Computed values

We ran r²SCAN on LiBaPrO3 in P21/m (remark: 4f levels left out) and found that its formation energy relative to the convex hull is 18 meV atom⁻¹ and its calculated density is 5.57 g/cm^3.
We ran r²SCAN+U shifted to the HSE06 gap on Co₂P₅O₁₆ in P2/c and found that its static refractive index n(0) is 2.02, its clamped-ion dielectric permittivity ε(∞) is 4.07, its refractive index at 589 nm is 1.26, its optical anisotropy Δn in the long-wavelength limit is 0.209, its birefringence (λ = 589 nm) is 1.236 and its threshold energy for direct absorption of 1 per micrometer is 1.35 eV.
We ran LDA on elpasolite Cs2KScCl6 in Fm-3m and found that its mean electronic dielectric constant ε_∞ is 2.831, its n_∞ (orientational average) is 1.683 and its Δn (n_e − n_o) is 0.000.
We ran r²SCAN+rVV10 on In₂MgCuTe₄ in I4̄2m and found that its reflectivity (450 nm) is 28 %, its reflectivity (550 nm) is 28 %, its reflectivity (633 nm) is 28 % and its reflectivity (650 nm) is 28 %.
We ran HSE on La₃TcO₉B in P6₃ and found that its maximum magnitude of the atomic-sphere moment μ(Tc) is 0.58 μ_B.
We ran r²SCAN on Th3PbC2 in P63/mmc and found that its net spin moment is 0.00 μ_B/atom.
When the complex formed by P replacing Si and Ti replacing Hf in HfSiO₄ in I4₁/amd is calculated with HSE, the spin magnetic moment in the +1 charge state is 0 μ_B, the spin magnetic moment in the 0 charge state is 1 μ_B, the spin magnetic moment in the -1 charge state is 2 μ_B, the spin magnetic moment in the -2 charge state is 1 μ_B and the spin magnetic moment in the -3 charge state is 2 μ_B.
When MoVBaO₆ in C2 is calculated with HSE, the calculated E_g^dir is 2.65 eV.
We ran HSE on Bi₂AgAu₃ in I4/mmm and found that its formation enthalpy is 0.12 eV per atom.
When CrLiNa₂Cl₆ in R3 is calculated with r²SCAN+U, the in-plane (ab) hole effective mass is 6.3 m_e and the m*_h,∥c is 7.1 m_e.
When In₂SiF₆ in P6₃mc is calculated with r²SCAN, the m_e* is 1.30 m_e.
When YNaSiO₄ in Pnma (at 600 K) is calculated with r²SCAN, the lattice thermal conductivity (κ_l) along [100] is 2.5 W/mK, the κ_L along b is 3.3 W/mK and the lattice thermal conductivity along the c axis is 2.8 W/mK.